First-principles data

When Ge2ON2 [Imm2] is calculated with r2SCAN, the B0 is 85 GPa. When Se at the Br position in rhombohedral K₈At₅Br₃ [R3̄m] is calculated with r2SCAN+rVV10 with HSE06 band edges (remark: further charges may be stable), the zero-phonon line for electron capture in charge state 0 is 2.31 eV, the lattice relaxation energy for electron capture by the 0 charge state is 0.46 eV, the avg. phonon energy (e⁻ capture at q = 0) is 16 meV, the S (Huang–Rhys, lower bound) for e⁻ capture at q = 0 is 29.8, the classical CC-diagram barrier to nonradiative electron trapping by a defect of charge 0 is 1.86 eV and the peak emission energy Eem for electron capture at charge 0 (if radiative) is 1.85 eV. When rhombohedral Y₂Mg₁₇ [R3̄m] is calculated with r2SCAN (remark: metallic, and in good metals electrons carry most of the heat), the B/G is 1.32, the longitudinal elastic wave velocity (vl) is 6.19 km s⁻¹, the vt is 3.80 km s⁻¹, the average acoustic velocity is 4.19 km s⁻¹, the Debye temp. is 433 K and the κ_min is 0.92 W m⁻¹ K⁻¹. Experiment gives AlF3 (R-3c) a band gap of 11.0 eV (approximate value). We ran HSE06 on orthorhombic AlF₃ [Cmcm] and found that its calculated smallest valence-to-conduction band separation at the same k-point is 10.26 eV and its bandgap calculated with spin–orbit coupling (SOC) is 10.26 eV.